Simulation summary

Task: estimate the DFT (r2SCAN) result for CaHf7O15 (space group #1).
Answer: electron effective mass m_n* (density of states) 6.3 m_0, N_c at 300 K 4e+20 cm⁻³, energy of the next conduction band above the lowest one 0.03 eV, hole effective mass m_h* 2.5 m_0, hole density-of-states effective mass 3.4 m_0 and effective valence band density of states (300 K) 1.6e+20 cm⁻³

Q: What does r2SCAN+U give for BaCoPuO6 (space group #163)?
A: The electron effective mass m_n* (density of states) is 13 m_0, the N_c at 300 K is 1.2e+21 cm⁻³, the spacing of the two lowest conduction bands in the spin channel of the CBM is 0.00 eV, the energy offset to the CBM of the other spin channel is 0.18 eV, the hole effective mass m_h* is 2.4 m_0 and the hole density-of-states effective mass is 3.2 m_0.

Q: What does DFT (r2SCAN) give for Cr2GeVS6 (space group R3)?
A: The electron effective mass m_n* (density of states) is 1.0 m_0, the N_c at 300 K is 2.7e+19 cm⁻³, the spacing of the two lowest conduction bands in the spin channel of the CBM is 0.37 eV, the hole effective mass m_h* is 5.6 m_0, the hole density-of-states effective mass is 6.6 m_0 and the effective valence band density of states (300 K) is 4.2e+20 cm⁻³.

Q: What does DFT (r2SCAN) give for Rb4HfO4 (space group #2)?
A: The electron effective mass m_n* (density of states) is 0.48 m_0, the N_c at 300 K is 8.3e+18 cm⁻³, the energy of the next conduction band above the lowest one is 1.36 eV, the hole effective mass m_h* is 8.7 m_0, the hole density-of-states effective mass is 8.4 m_0 and the effective valence band density of states (300 K) is 6.1e+20 cm⁻³.

Q: What does r2SCAN+rVV10 give for Ag2MgBr4 (space group #121)?
A: The electron effective mass m_n* (density of states) is 0.31 m_0, the N_c at 300 K is 4.3e+18 cm⁻³, the energy of the next conduction band above the lowest one is 2.57 eV, the hole effective mass m_h* is 2.2 m_0, the hole density-of-states effective mass is 3.3 m_0 and the effective valence band density of states (300 K) is 1.5e+20 cm⁻³.

Q: What does DFT (r2SCAN) give for BaPtNpO6 (space group #149)?
A: The electron effective mass m_n* (density of states) is 14 m_0, the N_c at 300 K is 1.3e+21 cm⁻³, the spacing of the two lowest conduction bands in the spin channel of the CBM is 0.00 eV, the energy offset to the CBM of the other spin channel is 0.09 eV, the hole effective mass m_h* is 2.9 m_0 and the hole density-of-states effective mass is 3.6 m_0.

Q: What does r2SCAN+rVV10 give for Ruddlesden-Popper Ba3Zr2S7 (space group #136)?
A: The electron effective mass m_n* (density of states) is 0.91 m_0, the N_c at 300 K is 2.2e+19 cm⁻³, the energy of the next conduction band above the lowest one is 0.00 eV, the hole effective mass m_h* is 4.2 m_0, the hole density-of-states effective mass is 5.5 m_0 and the effective valence band density of states (300 K) is 3.3e+20 cm⁻³.

Task: estimate the r2SCAN+U result for Li4NiFeO6 (space group #5).
Answer: electron effective mass m_n* (density of states) 5.0 m_0, N_c at 300 K 2.8e+20 cm⁻³, spacing of the two lowest conduction bands in the spin channel of the CBM 0.08 eV, hole effective mass m_h* 14 m_0, hole density-of-states effective mass 16 m_0 and effective valence band density of states (300 K) 1.5e+21 cm⁻³

Q: What does r2SCAN+U+rVV10 give for KLiMoCl6 (space group #9)?
A: The electron effective mass m_n* (density of states) is 14 m_0, the N_c at 300 K is 1.3e+21 cm⁻³, the spacing of the two lowest conduction bands in the spin channel of the CBM is 0.00 eV, the energy offset to the CBM of the other spin channel is 1.18 eV, the hole effective mass m_h* is 5.4 m_0 and the hole density-of-states effective mass is 4.0 m_0.

Q: What does DFT (r2SCAN) give for Gd6NpO12 (space group R-3)?
A: The electron effective mass m_n* (density of states) is 22 m_0, the N_c at 300 K is 2.6e+21 cm⁻³, the spacing of the two lowest conduction bands in the spin channel of the CBM is 0.00 eV, the energy offset to the CBM of the other spin channel is 0.09 eV, the hole density-of-states effective mass is 17 m_0 and the effective valence band density of states (300 K) is 1.8e+21 cm⁻³.

Q: What does r2SCAN+rVV10 give for C8H20N2O9 (space group C2/c)?
A: The electron effective mass m_n* (density of states) is 12 m_0, the N_c at 300 K is 1e+21 cm⁻³, the energy of the next conduction band above the lowest one is 0.00 eV, the hole effective mass m_h* is 5.5 m_0, the hole density-of-states effective mass is 13 m_0 and the effective valence band density of states (300 K) is 1.1e+21 cm⁻³.

Q: What does r2SCAN+rVV10 give for C38H30Ge2O2Pt (space group #2)?
A: The electron effective mass m_n* (density of states) is 9.2 m_0, the N_c at 300 K is 7e+20 cm⁻³, the energy of the next conduction band above the lowest one is 1.49 eV, the hole effective mass m_h* is 9.7 m_0, the hole density-of-states effective mass is 5.7 m_0 and the effective valence band density of states (300 K) is 3.4e+20 cm⁻³.